First-principles data

We ran r²SCAN+U on NiPtO4 (Cmmm) and found that its B0 is 181 GPa.

When tetragonal TaO2 (I41/a) is calculated with r²SCAN+SOC (remark: The undoped crystal's own electrons and holes change the coefficient by 10 μV/K or more up to 10¹⁸ per cm³ at 300 K, up to 10²⁰ at 600 K and up to 10²⁰ at 900 K, and the second set's often at heavier doping and lower temperature too. Those values, of which some even have their sign reversed, hang on the gap, and on giving electrons and holes the same relaxation time. r2SCAN usually makes a gap too narrow. HSE06 gives these bands a gap of 1.07 eV), the σa/τ (undoped, 300 K) is 0.0028 ×10¹⁸ per Ω m s, the σa/τ (undoped, 600 K) is 0.32 ×10¹⁸ per Ω m s, the σa/τ (undoped, 900 K) is 2.0 ×10¹⁸ per Ω m s, the relaxation-time-normalized electrical conductivity of the undoped crystal parallel to the c axis at 300 K is 0.0022 ×10¹⁸ per Ω m s, the relaxation-time-normalized electrical conductivity of the undoped crystal parallel to the c axis at 600 K is 0.24 ×10¹⁸ per Ω m s and the relaxation-time-normalized electrical conductivity of the undoped crystal parallel to the c axis at 900 K is 1.5 ×10¹⁸ per Ω m s.

We ran r2SCAN meta-GGA on Cu3F8 (P21/c) and found that its number of 3d electrons per copper atom in filled states is 8.8, its band center ε_3d − E_VBM of occupied Cu states is -3.16 eV, its number of 2p electrons per fluorine atom in filled states is 5.6 and its band center ε_2p − E_VBM of occupied F states is -3.27 eV.

When orthorhombic C13H8I2O (Ccc2) is calculated with r²SCAN+rVV10, the minimum C–H interatomic distance is 1.08 angstrom, the minimum C–O interatomic distance is 1.23 angstrom, the shortest C–C distance is 1.39 angstrom and the minimum C–I interatomic distance is 2.10 angstrom.

We ran r2SCAN meta-GGA on rhombohedral Sc4Pt2AgGa (R-3m) and found that its shear modulus of elasticity is 42.8 GPa, its Young's modulus (Y) is 115 GPa, its Poisson ratio (ν) is 0.34, its calculated density is 8.43 g/cm^3, its bulk modulus is 119 GPa and its A^U is 0.44.

We ran r²SCAN+SOC on orthorhombic V6ZnAl5 (Immm) and found that its magnetocrystalline anisotropy K is 0.14 MJ/m³ and its E_MCA is 0.025 meV per magnetic atom.

When tetragonal Ba2CaGa3Sn4 (P-4m2) is calculated with r2SCAN meta-GGA, the mean atoms-in-molecules (AIM) basin volume for Ba is 29.8 Å^3, the mean atoms-in-molecules (AIM) basin volume for Ca is 15.4 Å^3, the mean atoms-in-molecules (AIM) basin volume for Ga is 25.9 Å^3 and the mean atoms-in-molecules (AIM) basin volume for Sn is 35.3 Å^3.

When cubic Cu3AsSe4 (P-43m) (at 1 GPa) is calculated with DFT-LDA, the lowest ω_opt(Γ) (< 0 if imaginary) is 57.90 cm⁻¹.

When BaMg2Zn3 (Cmcm) is calculated with r2SCAN meta-GGA, the bulk resistivity times mean free path along the axis where the product is largest is 21.6 ×10⁻¹⁶ Ω m².

When orthorhombic Ta2NbVS8 (Pmm2) is calculated with HSE06+D3(BJ) (remark: doubtful: the cell isn't fully relaxed), the theoretical electronic band gap is 0.00 eV.

When MnTa2O6 (Pbcn) is calculated with r²SCAN+U, the average Mn Bader charge is 1.60 e, the average Ta Bader charge is 3.05 e and the average O Bader charge is -1.28 e.

When cubic SnS2 (Fd-3m) (at 300 kelvin) is calculated with r2SCAN meta-GGA, the median mean free path of heat-carrying phonons is 110 nm, the median heat-carrier speed is 2.3 km s⁻¹ and the median lifetime of the phonons responsible for heat conduction is 34 ps.

When CsTlWBr6 (P-31c) is calculated with r²SCAN+U+rVV10, the energy above the convex hull is 118 meV/atom and the calculated density is 4.69 g/cm^3.

We ran HSE03 on rhombohedral MnNi4Ga3 (R-3m) and found that its theoretical electronic band gap is 0.00 eV.

We ran HSE06 hybrid DFT on N on B's site in h-BN (P63/mmc) (remark: N_B(+2) may not be converged) and found that its (+/2+) level relative to the valence band maximum is 0.23 eV and its (+/2+) level's depth below the conduction band minimum is 5.32 eV.

We ran r2SCAN meta-GGA on monoclinic Co4IrS8 (C2/m) and found that its mean atoms-in-molecules (AIM) basin volume for Co is 9.0 Å^3, its mean atoms-in-molecules (AIM) basin volume for Ir is 15.1 Å^3 and its mean atoms-in-molecules (AIM) basin volume for S is 18.7 Å^3.

When CaYRhGe2 (C2/m) is calculated with r2SCAN meta-GGA, the elastic stiffness constant C11 is 136 GPa, the elastic stiffness constant C12 is 61.4 GPa, the elastic stiffness constant C13 is 42.6 GPa, the elastic stiffness constant C22 is 165 GPa, the elastic stiffness constant C23 is 46.6 GPa and the elastic stiffness constant C33 is 156 GPa.

When orthorhombic La3CoO6 (Cmc21) is calculated with r²SCAN+U, the √⟨u_a²⟩ of O at 298 K is 0.098 angstrom, the b-axis RMS displacement of O at 298 K is 0.091 angstrom and the rms thermal displacement of O atoms parallel to c at 298 K is 0.087 angstrom.

We ran HSE06+SOC on the SiGe (87.5% Ge)–Al0.375Ga0.625As0.5625P0.4375 heterointerface (substrate: Ge(110)) (remark: this method failed a lab check: barrier for electrons) and found that its conduction band discontinuity ΔEc (positive if higher in Al0.375Ga0.625As0.5625P0.4375) is 0.308 eV.

When Si0.67Al0.21Zr0.12OxNy glass (N/(N+O) = 0.64) is calculated with r2SCAN meta-GGA (remark: a learned potential made the glass), the static dielectric constant is 9.569.

When orthorhombic HfSbTe (Immm) is calculated with Meep, on r²SCAN, the wire-grid polarisation extinction ratio for 365 nm light is 43.0 dB and the wire-grid transmission for the passed polarisation at 365 nm is 62 %.

We ran r2SCAN meta-GGA on trigonal NaLiSiB3 (P-3m1) and found that its shear modulus of elasticity is 22 GPa and its Young's modulus (Y) is 58 GPa.

When monoclinic Os4Al13 (C2/m) is calculated with r2SCAN meta-GGA, the ε′(633 nm) is 12 and the imaginary part of the dielectric constant at a wavelength of 633 nm is 8.0.

When rhombohedral Au2In3Ag (R3m) is calculated with GGA-PBEsol, the ρ0λ within the basal plane is 11.12 10⁻¹⁶ Ω m², the out-of-plane (c-axis) ρλ product is 13.48 10⁻¹⁶ Ω m², the VRH Poisson's ratio is 0.415, the polycrystalline longitudinal sound velocity is 3.132 km s⁻¹, the isotropic aggregate VS is 1.196 km s⁻¹ and the Debye temperature ΘD from the average sound velocity is 143.4 K.